Computed values

Within r2SCAN, hexagonal ordered SrCuSb0.5P0.5 (space group P-6m2) is found to have a field gradient Vzz (Sr) of -1.43 ×10²¹ V/m², a field gradient's asymmetry (Sr) of 0.00, a quadrupole coupling size (Sr) of 10.5 MHz, a highest NQR line (Sr) of 1.75 MHz, a field gradient Vzz (Sb) of 2.31 ×10²¹ V/m² and a field gradient's asymmetry (Sb) of 0.00.

Within r2SCAN, monoclinic SrSc(PO4)2 (space group C2/m) is found to have a field gradient Vzz (Sr) of 5.75 ×10²¹ V/m², a field gradient's asymmetry (Sr) of 0.73, a quadrupole coupling size (Sr) of 42.4 MHz, a highest NQR line (Sr) of 6.75 MHz, a field gradient Vzz (Sc) of -3.72 ×10²¹ V/m² and a field gradient's asymmetry (Sc) of 0.39.

monoclinic C6H16N6O10Zn (space group C2/c) was studied in r2SCAN+rVV10, where its field gradient Vzz (Zn) equals 3.32 ×10²¹ V/m², its field gradient's asymmetry (Zn) equals 0.89, its quadrupole coupling size (Zn) equals 9.79 MHz and its highest NQR line (Zn) equals 2.63 MHz.

tetragonal strontium palladium copper antimonide (Sr2PdCu3Sb4) (space group P-4m2) was studied in r2SCAN, where its field gradient Vzz (Sr) equals -1.07 ×10²¹ V/m², its field gradient's asymmetry (Sr) equals 0.83, its quadrupole coupling size (Sr) equals 7.89 MHz, its highest NQR line (Sr) equals 1.24 MHz, its field gradient Vzz (Pd) equals 0.65 ×10²¹ V/m² and its field gradient's asymmetry (Pd) equals 0.00.

orthorhombic intermetallic EuCuIn4 (space group Cmcm) was studied in r2SCAN, where its field gradient Vzz (Eu) equals 5.54 ×10²¹ V/m², its field gradient's asymmetry (Eu) equals 0.33, its quadrupole coupling size (Eu) equals 121 MHz, its highest NQR line (Eu) equals 35.5 MHz, its field gradient Vzz (Cu) equals -0.37 ×10²¹ V/m² and its field gradient's asymmetry (Cu) equals 0.43.

trigonal cesium niobium fluoride (Cs2NbF6) (space group P-3m1) was studied in r2SCAN, where its field gradient Vzz (Cs) equals -2.31 ×10²¹ V/m², its field gradient's asymmetry (Cs) equals 0.00, its quadrupole coupling size (Cs) equals 0.191 MHz, its highest NQR line (Cs) equals 0.041 MHz, its field gradient Vzz (Nb) equals -10.2 ×10²¹ V/m² and its field gradient's asymmetry (Nb) equals 0.00.

CuS2O5 (space group C2/c) was studied in r2SCAN+rVV10, where its field gradient Vzz (Cu) equals -9.36 ×10²¹ V/m², its field gradient's asymmetry (Cu) equals 0.01, its quadrupole coupling size (Cu) equals 49.8 MHz, its highest NQR line (Cu) equals 24.9 MHz, its field gradient Vzz (S) equals -22.0 ×10²¹ V/m² and its field gradient's asymmetry (S) equals 0.44.

cubic tantalum gallium carbide (Ta3Ga2C) (space group P4132) was studied in r2SCAN, where its field gradient Vzz (Ta) equals -45.5 ×10²¹ V/m², its field gradient's asymmetry (Ta) equals 0.77, its quadrupole coupling size (Ta) equals 3490 MHz, its highest NQR line (Ta) equals 700 MHz, its field gradient Vzz (Ga) equals -4.99 ×10²¹ V/m² and its field gradient's asymmetry (Ga) equals 0.00.

Within r2SCAN+rVV10, C16H14O2S (space group P-1) is found to have a field gradient Vzz (S) of -22.4 ×10²¹ V/m², a field gradient's asymmetry (S) of 0.81, a quadrupole coupling size (S) of 37.6 MHz and a highest NQR line (S) of 20.8 MHz.

Within r2SCAN, orthorhombic intermetallic MgAg6Zn5 (space group Immm) is found to have a field gradient Vzz (Mg) of 0.02 ×10²¹ V/m².

tetragonal calcium lanthanum iron oxide (CaLaFeO4) (space group I4mm) was studied in r2SCAN+U, where its field gradient Vzz (Ca) equals -3.72 ×10²¹ V/m², its field gradient's asymmetry (Ca) equals 0.00, its quadrupole coupling size (Ca) equals 3.67 MHz, its highest NQR line (Ca) equals 0.786 MHz, its field gradient Vzz (La) equals -14.9 ×10²¹ V/m² and its field gradient's asymmetry (La) equals 0.00.

orthorhombic ordered Ba0.5Ca0.5Ge (space group Pnma) was studied in r2SCAN, where its field gradient Vzz (Ba) equals -5.61 ×10²¹ V/m², its field gradient's asymmetry (Ba) equals 0.34, its quadrupole coupling size (Ba) equals 32.0 MHz, its highest NQR line (Ba) equals 16.3 MHz, its field gradient Vzz (Ca) equals -1.68 ×10²¹ V/m² and its field gradient's asymmetry (Ca) equals 0.65.